Computed values

| formula | symmetry | functional | result |
|---|---|---|---|
| TiSi3C4 | Amm2 | r2SCAN meta-GGA | unit cell volume 176.4 Å³; number of formula units Z 2 |
| Te₄Zr₅ | I4/m, No. 87 | DFT (PBEsol) | unit cell volume (18 atoms) 438.7 Å³ |
| Ge₃MoSi₇W₄ | Cm, No. 8 | PET-OMat-S (machine-learned potential) | volume of the unit cell 424.7 Å³; number of formula units Z 2 |
| CuScSe₂ | P3m1, No. 156 | r2SCAN meta-GGA | unit-cell volume 83.64 Å³; number of atoms in the cell 4; volume per atom 20.91 Å³ |
| SnW3O8 | R-3 | DFT (PBEsol) | unit cell volume (hexagonal axes) 413.8 Å³; number of formula units Z 3 |
| Cd₃STe₂ | Imm2, No. 44 | Stillinger-Weber (force field) | unit cell volume 367.9 Å³; number of formula units Z 2; volume per atom 30.66 Å³ |
| ditantalum silicide | I4/mcm, No. 140 | DFT (PBEsol) | unit cell volume 190.4 Å³; number of formula units Z 4 |
| CNTi₂ | P3̄m1, No. 164 | DFT (PBEsol) | volume of the conventional unit cell (Z = 3) 115.8 Å³ |
| AgCl₂S₄Sc₃ | P1, No. 1 | r2SCAN meta-GGA | unit cell volume (Z = 1) 229.9 Å³ |
| AlGa₃N₂PSb | Cm, No. 8 | PET-OMat-S (machine-learned potential) | unit-cell volume 276.6 Å³; number of formula units Z 2 |
| rock-salt CsH | Fm-3m | PET-MAD-S 1.6 (machine-learned potential) | cell volume V (8 atoms) 259.0 Å³ |
| InPO3 | R3m | rev-vdW-DF2 | volume of the conventional unit cell (hexagonal axes, Z = 3) 178.8 Å³ |